Computed values

| Crystal | Symmetry | Case | Functional | Result |
|---|---|---|---|---|
| CaAg2GaAl | Imm2 | - | r2SCAN | energy above the ground-state hull 76 meV atom⁻¹; E_coh 3.12 eV atom⁻¹; D(E_F) 0.51 per eV per atom; bare electronic specific heat coefficient γ 6.05 mJ/(mol K²); crystal density 5.66 g cm⁻³ |
| Ti2NbRu3 | P4/mmm | - | r2SCAN | energy above the ground-state hull 16 meV atom⁻¹; E_coh 6.43 eV atom⁻¹; D(E_F) 0.48 per eV per atom; bare electronic specific heat coefficient γ 6.78 mJ/(mol K²); crystal density 9.17 g cm⁻³ |
| La4PdPt3Si4 | P1 | P1 ordered phase | PBEsol+DMFT | Sommerfeld constant 21.31 mJ/(mol K²) |
| V3Rh3Co2 | Immm | - | PBEsol+DMFT | Sommerfeld constant 38.064 mJ/(mol K²) |
| (0001) TaCo2Ni surface | R-3m | film thickness 12.3 Å | PBEsol+DMFT | Sommerfeld constant 24.880 mJ/(mol K²) |
| YIrSn | Pnma | - | r2SCAN | constant-volume heat capacity (Cv, 50 K) 30.9 J/(mol K); constant-volume heat capacity (Cv, 100 K) 56.7 J/(mol K); constant-volume heat capacity (Cv, 200 K) 69.6 J/(mol K); constant-volume heat capacity (Cv, 298 K) 72.3 J/(mol K); constant-volume heat capacity (Cv, 600 K) 74.1 J/(mol K); constant-volume heat capacity (Cv, 1000 K) 74.7 J/(mol K) |
| NbGa | Cmcm | -0.5% (010) biaxial strain | PBEsol+DMFT | Sommerfeld constant 1.264 mJ/(mol K²) |
| D019 WCo3 | - | - | PBEsol+DMFT | Sommerfeld constant 18.796 mJ/(mol K²) |
| Pt5Al3 | - | - | r2SCAN | volume change vs. the unreacted elements -6.42 %; Δ_fH -740.8 kJ/mol; energy above competing phases -2.48 kJ/mol; elastic modulus 196 GPa; B_0 220 GPa; shear modulus (μ) 72 GPa |
| HfCr2Ga4 | I4/mmm | - | r2SCAN | energy above the ground-state hull 61 meV atom⁻¹; E_coh 3.75 eV atom⁻¹; D(E_F) 0.24 per eV per atom; bare electronic specific heat coefficient γ 3.92 mJ/(mol K²); crystal density 8.55 g cm⁻³; formation enthalpy with spin-orbit coupling -0.225 eV atom⁻¹ |
| TaOF3 | Cmcm | - | r2SCAN+rVV10 | constant-volume heat capacity (Cv, 50 K) 21.0 J/(mol K); constant-volume heat capacity (Cv, 100 K) 50.5 J/(mol K); constant-volume heat capacity (Cv, 200 K) 83.5 J/(mol K); constant-volume heat capacity (Cv, 298 K) 99.0 J/(mol K); constant-volume heat capacity (Cv, 600 K) 116.5 J/(mol K); constant-volume heat capacity (Cv, 1000 K) 121.5 J/(mol K) |
| Cu2Al2Te3S | C2 | - | r2SCAN+rVV10 | entropy of lattice vibrations at 50 K 39.2 J/(mol K); entropy of lattice vibrations at 100 K 104.0 J/(mol K); entropy of lattice vibrations at 200 K 205.6 J/(mol K); entropy of lattice vibrations at 298 K 276.8 J/(mol K); entropy of lattice vibrations at 600 K 409.6 J/(mol K); entropy of lattice vibrations at 1000 K 510.4 J/(mol K) |
| YCo12B6 | R-3m | - | r2SCAN | energy above the ground-state hull 22 meV atom⁻¹; E_coh 5.40 eV atom⁻¹; D(E_F) 0.58 per eV per atom; bare electronic specific heat coefficient γ 26.0 mJ/(mol K²); crystal density 7.71 g cm⁻³ |
| Cs3NaMn2I9 | P-3m1 | - | r2SCAN+U+rVV10 | energy above the ground-state hull 55 meV atom⁻¹; D(E_F) 0.29 per eV per atom; bare electronic specific heat coefficient γ 10.1 mJ/(mol K²); crystal density 4.64 g cm⁻³; formation enthalpy with spin-orbit coupling -1.219 eV atom⁻¹ |
| BaP2 | P21/c | - | r2SCAN+rVV10 | constant-volume heat capacity (Cv, 50 K) 25.5 J/(mol K); constant-volume heat capacity (Cv, 100 K) 45.3 J/(mol K); constant-volume heat capacity (Cv, 200 K) 62.4 J/(mol K); constant-volume heat capacity (Cv, 298 K) 68.4 J/(mol K); constant-volume heat capacity (Cv, 600 K) 73.2 J/(mol K); constant-volume heat capacity (Cv, 1000 K) 74.1 J/(mol K) |
| TiNiAl2 | Cmcm | - | PBEsol | lowest zone-center optical phonon frequency (negative if imaginary) 158.6 cm-1; isotropically averaged linear thermal expansion coefficient (TEC) at 300 K 9.908 10⁻⁶/K; thermodynamic Grüneisen parameter γ_th at 300 K 1.560; molar heat capacity at constant pressure and 300 K 90.60 J/(mol K); 298.15 K entropy 98.04 J/(mol K) |
| La8MgCo4 | C2/m | - | r2SCAN | energy above the ground-state hull 105 meV atom⁻¹; E_coh 3.97 eV atom⁻¹; D(E_F) 0.81 per eV per atom; bare electronic specific heat coefficient γ 24.7 mJ/(mol K²); crystal density 5.86 g cm⁻³ |
| CaPd6Au5 | Immm | - | r2SCAN | energy above the ground-state hull 18 meV atom⁻¹; E_coh 3.93 eV atom⁻¹; D(E_F) 0.31 per eV per atom; bare electronic specific heat coefficient γ 8.8 mJ/(mol K²); crystal density 13.75 g cm⁻³; formation enthalpy with spin-orbit coupling -0.280 eV atom⁻¹ |
| TaNbSn2S4Se4 | P-1 | - | PBEsol+DMFT | Sommerfeld constant 13.72 mJ/(mol K²) |
| SrAu3Al2 | Cmcm | - | r2SCAN | energy above the ground-state hull 0.0 meV atom⁻¹; E_coh 3.90 eV atom⁻¹; D(E_F) 0.40 per eV per atom; bare electronic specific heat coefficient γ 5.70 mJ/(mol K²); crystal density 9.67 g cm⁻³; formation enthalpy with spin-orbit coupling -0.722 eV atom⁻¹ |
| Nb4WCr3N4 | Amm2 | - | PBEsol+DMFT | Sommerfeld constant 11.06 mJ/(mol K²) |
| CoTh2I2 | C2/m | - | r2SCAN+rVV10 | energy above the ground-state hull 0.0 meV atom⁻¹; E_coh 5.01 eV atom⁻¹; D(E_F) 0.43 per eV per atom; bare electronic specific heat coefficient γ 5.05 mJ/(mol K²); crystal density 8.08 g cm⁻³; formation enthalpy with spin-orbit coupling -0.883 eV atom⁻¹ |
| Ta2ZrV2N5 | P3m1 | - | PBEsol+DMFT | Sommerfeld constant 6.23 mJ/(mol K²) |
| Ca2LaSi6 | P6/mmm | - | r2SCAN | energy above the ground-state hull 72 meV atom⁻¹; E_coh 4.46 eV atom⁻¹; D(E_F) 0.52 per eV per atom; bare electronic specific heat coefficient γ 10.89 mJ/(mol K²); crystal density 3.42 g cm⁻³ |
| NiSnTe | Pmn21 | - | r2SCAN | energy above the ground-state hull 19 meV atom⁻¹; E_coh 3.63 eV atom⁻¹; D(E_F) 0.37 per eV per atom; bare electronic specific heat coefficient γ 2.64 mJ/(mol K²); crystal density 7.82 g cm⁻³; formation enthalpy with spin-orbit coupling -0.231 eV atom⁻¹ |
| Ni5IrZn2 | P-1 | - | r2SCAN | energy above the ground-state hull 41 meV atom⁻¹; E_coh 4.26 eV atom⁻¹; D(E_F) 0.74 per eV per atom; bare electronic specific heat coefficient γ 13.92 mJ/(mol K²); crystal density 11.01 g cm⁻³; formation enthalpy with spin-orbit coupling -0.092 eV atom⁻¹ |
| Ag6Zn2Ga | C2/c | - | r2SCAN | energy above the ground-state hull 55 meV atom⁻¹; E_coh 2.54 eV atom⁻¹; D(E_F) 0.26 per eV per atom; bare electronic specific heat coefficient γ 5.58 mJ/(mol K²); crystal density 9.46 g cm⁻³ |
| Nb4W5 | I4/mmm | +3.6% axial strain in the [110] direction | PBEsol+DMFT | Sommerfeld constant 12.357 mJ/(mol K²) |
| Zr2NiSiP | P63/mmc | - | r2SCAN | energy above the ground-state hull 18 meV atom⁻¹; E_coh 5.99 eV atom⁻¹; D(E_F) 0.50 per eV per atom; bare electronic specific heat coefficient γ 5.90 mJ/(mol K²); crystal density 6.01 g cm⁻³ |
| NiMnP2O7 | C2 | - | r2SCAN+U | constant-volume heat capacity (Cv, 50 K) 26 J/(mol K); constant-volume heat capacity (Cv, 100 K) 74 J/(mol K); constant-volume heat capacity (Cv, 200 K) 141 J/(mol K); constant-volume heat capacity (Cv, 298 K) 180 J/(mol K); constant-volume heat capacity (Cv, 600 K) 238 J/(mol K); constant-volume heat capacity (Cv, 1000 K) 260 J/(mol K) |
| Ti3Hf | P63/mmc | - | PBEsol+DMFT | Sommerfeld constant 11.856 mJ/(mol K²) |
| Ca2RhZn | P21/m | - | r2SCAN | energy above the ground-state hull 0.0 meV atom⁻¹; E_coh 3.19 eV atom⁻¹; D(E_F) 0.36 per eV per atom; bare electronic specific heat coefficient γ 3.40 mJ/(mol K²); crystal density 4.31 g cm⁻³ |